When BeTc₅Si₂ in I4/mcm is calculated with r2SCAN meta-GGA, the volume of the unit cell is 409.3 Å³ and the number of atoms in the cell is 32.

We ran r2SCAN meta-GGA on Ga₃Zn₂N₄ in Pbam and found that its unit cell volume (Z = 4) is 430.9 Å³ and its volume per atom is 11.97 Å³.

We ran DFT (PBEsol) on Y2VAu3 in R-3m and found that its unit cell volume (hexagonal axes, Z = 3) is 358.2 Å³ and its volume per atom is 19.90 Å³.

When Ga₃Au₅Ba in Cmcm is calculated with r2SCAN meta-GGA, the unit cell volume (36 atoms) is 755.3 Å³.

When Al₆CuAg₂ in P-3m1 is calculated with DFT (PBEsol), the cell volume (9 atoms) is 156.4 Å³.

We ran RPBE on Ga2AlSb3 in I-4m2 and found that its conventional cell volume is 371.1 Å³, its number of atoms in the cell is 12 and its volume per atom is 30.93 Å³.

When Y3AlO6 in Cm is calculated with DFT (PBEsol), the volume of the conventional unit cell (Z = 2) is 277.8 Å³ and the volume per atom is 13.89 Å³.

When ordered Sc₂Se₀.₅S₀.₅Te₂ in Pm is calculated with rev-vdW-DF2, the unit cell volume (10 atoms) is 276.1 Å³ and the volume per atom is 27.61 Å³.

We ran r2SCAN meta-GGA on CsBrF2 in R-3m and found that its cell volume V (hexagonal axes, Z = 3) is 370.9 Å³.

When Ga₃P₂As in Pmn2₁ is calculated with DFT (PBEsol), the volume of the unit cell (Z = 2) is 250.8 Å³.

We ran r2SCAN+D4 on HoTe₃ in P-3m1 and found that its cell volume is 271.3 Å³ and its number of formula units Z is 2.

When PdMnF₆ in P-31c is calculated with r2SCAN+U, the unit cell volume is 198.6 Å³, the number of formula units Z is 2 and the volume per atom is 12.41 Å³.